Within HSE06 hybrid DFT, Sc₃GaAl₂N₆ [P3m1, no. 156] is found to have a cell volume V of 149.9 Å³ and a number of formula units Z of 1. Within PET-OMat-S (machine-learned potential), Al₅Ga₃B₂As₁₀ [R3m, no. 160] is found to have a cell volume V (hexagonal axes) of 1304 Å³ and a number of formula units Z of 3. Li₂CuF₄ [C2/c, no. 15] was studied in r2SCAN meta-GGA, where its cell volume V equals 288.7 Å³ and its number of atoms in the cell equals 28. Within r2SCAN meta-GGA, B₃As₂Sb [P3m1, no. 156] is found to have a cell volume V of 91.18 Å³, a number of formula units Z of 1 and a volume per atom of 15.20 Å³. Within Stillinger-Weber (force field), ZnCd5Se6 [C2] is found to have a cell volume V (24 atoms) of 619.8 Å³. L12 ScPt₃ [Pm3̄m, no. 221] was studied in r2SCAN meta-GGA, where its cell volume V (4 atoms) equals 62.96 Å³. KAgMnBr₆ [P312, no. 149] was studied in r²SCAN+U+rVV10, where its cell volume V (Z = 1) equals 284.1 Å³ and its volume per atom equals 31.57 Å³. K₂CuSb [Cmcm, no. 63] was studied in r²SCAN+rVV10, where its cell volume V equals 506.4 Å³ and its number of formula units Z equals 4. Within r2SCAN meta-GGA, Li₃ZnH₅ [I4/mcm, no. 140] is found to have a cell volume V (Z = 4) of 325.8 Å³. RbSn₂AsBr₂ [P6̄m2, no. 187] was studied in DFT (PBEsol), where its cell volume V equals 186.4 Å³ and its number of formula units Z equals 1. SnSi₂Ge₃ [Imm2, no. 44] was studied in DFT (PBEsol), where its cell volume V (12 atoms) equals 280.6 Å³ and its volume per atom equals 23.38 Å³. BaSr3Ni4 [P3m1] was studied in r2SCAN meta-GGA, where its cell volume V equals 237.2 Å³ and its number of formula units Z equals 1. pyrite-type ZnSe2 [Pa-3] was studied in r2SCAN meta-GGA, where its cell volume V (Z = 4) equals 250.9 Å³. Within r²SCAN+rVV10, Mn₃GeSeS₃ [R3m, no. 160] is found to have a cell volume V (hexagonal axes) of 439.0 Å³ and a number of formula units Z of 3. Ti₄RuAg [P4/mmm, no. 123] was studied in DFT (PBEsol), where its cell volume V equals 94.68 Å³ and its number of atoms in the cell equals 6. RaTe [Fm-3m] was studied in r2SCAN meta-GGA, where its cell volume V (8 atoms) equals 383.5 Å³ and its volume per atom equals 47.93 Å³. nickel ferrite (NiFe₂O₄) [I4̄2d, no. 122] was studied in r2SCAN meta-GGA, where its cell volume V (Z = 16) equals 1145 Å³. Within DFT (PBEsol), Cu7Te [Fm-3m] is found to have a cell volume V (32 atoms) of 412.2 Å³. Within MACE-MPA-0 (machine-learned potential), CaRu₂Ge₂ [I4/mmm, no. 139] is found to have a cell volume V of 188.9 Å³, a number of atoms in the cell of 10 and a volume per atom of 18.89 Å³. Bi₂FeTe₄ [R3̄m, no. 166] was studied in r²SCAN+rVV10, where its cell volume V (hexagonal axes, 21 atoms) equals 656.5 Å³ and its volume per atom equals 31.26 Å³. Within r²SCAN+rVV10, CuScS₂ [P3m1, no. 156] is found to have a cell volume V of 71.56 Å³ and a number of atoms in the cell of 4. LiBiTiSnO₆ [R3, no. 146] was studied in DFT (PBEsol), where its cell volume V (hexagonal axes) equals 713.1 Å³ and its number of atoms in the cell equals 60. Within DFT-LDA, BeHgS₂ [P4̄m2, no. 115] is found to have a cell volume V (4 atoms) of 74.45 Å³. Within SCAN, Mg₂ZrPbO₆ [R3, no. 146] is found to have a cell volume V (hexagonal axes, 30 atoms) of 351.4 Å³.